Computed values

Q: What does DFT (r2SCAN) give for Pt2Te (platinum telluride) in C2/m, No. 12?
A: The states at Fermi level with spin-orbit coupling is 0.46 per eV per atom.

Task: estimate the DFT (r2SCAN) result for CoPt3 intermetallic in P4/mmm, No. 123.
Answer: states at Fermi level with spin-orbit coupling 0.81 per eV per atom and cohesive energy with spin-orbit coupling 5.12 eV/atom

Q: What does DFT (r2SCAN) give for La4PtCu3 intermetallic in Pmm2, No. 25?
A: The states at Fermi level with spin-orbit coupling is 0.84 per eV per atom and the cohesive energy with spin-orbit coupling is 4.46 eV/atom.

Task: estimate the DFT (r2SCAN) result for Pd8Sn2Sb (palladium tin antimonide) in Immm, No. 71.
Answer: states at Fermi level with spin-orbit coupling 0.39 per eV per atom